{"formula": "Zn0.978Ca0.022Se", "sg": "F-43m", "case": "random alloy", "xc": "HSE06", "calculated energy band gap [eV]": 2.43}
{"formula": "marcasite FeS2", "case": "holes", "xc": "HSE06 with spin–orbit coupling", "thermoelectric power (TEP) at 600 K with doping of 1e+18 per cubic centimetre [uV/K]": 594, "thermoelectric power (TEP) at 600 K with doping of 1e+19 per cubic centimetre [uV/K]": 397, "thermoelectric power (TEP) at 600 K with doping of 1e+20 per cubic centimetre [uV/K]": 209, "thermoelectric power (TEP) at 600 K with doping of 1e+21 per cubic centimetre [uV/K]": 81}
{"formula": "cubic Zr6PtZn", "sg": "Pm-3", "xc": "r²SCAN+SOC", "volume per atom [A^3/atom]": 20.4}
{"formula": "monoclinic V3O5F3(010) surface", "sg": "Cc", "case": "F termination above F and 2 O, from the bulk band edges", "xc": "HSE06", "E_vac − E_CBM [eV]": 6.15}
{"formula": "δ-Gd6UO12", "xc": "HSE06", "calculated energy band gap [eV]": 3.60}
{"formula": "orthorhombic Al2Po3", "sg": "Imm2", "xc": "r²SCAN shifted to the HSE06 gap with spin–orbit coupling", "n(0)": 3.37, "electronic dielectric constant": 11.3, "RI at 589 nm": 3.57, "birefringence in the long-wavelength limit": 0.115, "optical birefringence at 589 nm": 0.177, "threshold energy for direct absorption of 1 per micrometer [eV]": 0.64}
{"formula": "Ru2Pt", "sg": "P-62m", "xc": "HSE06", "calculated energy band gap [eV]": 0.00}
{"formula": "hexagonal Zr2S", "sg": "P63/mmc", "case": "uniaxial strain ε = -0.75% along [0001]", "xc": "HSE06", "minimum optical phonon frequency ω_min at the Γ point (imaginary modes negative) [cm^-1]": 91.05}
{"formula": "monoclinic Al2O3(001) surface", "sg": "P21/c", "case": "film thickness 7.5 Å", "measured": "Al2O3 (phase not stated): mean surface energy 0.905 J/m² (face)", "xc": "r2SCAN", "surface energy [J/m²]": 1.38}
{"formula": "orthorhombic CaLa5In6", "sg": "Cmmm", "xc": "r2SCAN", "unscreened Drude plasma energy [eV]": 3.08, "minimum unscreened plasma energy over polarizations [eV]": 2.90, "energy of the lowest plasmon mode [eV]": 10.19, "−Re(ε)/Im(ε) at a wavelength of 633 nm": 0.19, "solar energy absorption of an opaque layer [%]": 39, "daylight transmittance of a 10 nm film [%]": 21}
{"formula": "monoclinic CsHgVCl6", "sg": "C2", "xc": "r²SCAN+U+rVV10", "volume per atom [A^3/atom]": 32.0}
{"formula": "tetragonal CuIn5S4Se4", "sg": "P-42m", "xc": "PET-OMat-S (machine-learned potential)", "c44 [GPa]": 21.25, "Hill-averaged Poisson ratio": 0.265, "vL (polycrystal) [km s⁻¹]": 3.235, "S-wave velocity of the polycrystalline material [km s⁻¹]": 1.829, "ΘD (elastic) [K]": 200.4}